With r²SCAN with HSE06 band edges, we obtain for Ag2BaS2 (P-3m1, #164) an n-type pinning energy below the conduction band minimum of 0.61 eV.

With r²SCAN+rVV10 with HSE06 band edges, we obtain for CsRbPtH2 (R3m) (remark: only lower bounds) an n-type pinning energy below the conduction band minimum of -0.26 eV.